Calculated properties

At the r2SCAN level, Rh6Sn4B (P63/mmc, No. 194) shows a bulk modulus K of 163 GPa.

According to r2SCAN, AuZnAl (Fddd) has a bulk modulus K of 105 GPa.

According to MACE-MPA-0 (machine-learned potential), Ni3Cu3Ga2 (Pmmm, No. 47) has a bulk modulus K of 151 GPa.

At the r2SCAN+U level, Co2Fe3Ti(PO4)6 (R3, No. 146) shows a bulk modulus K of 132 GPa.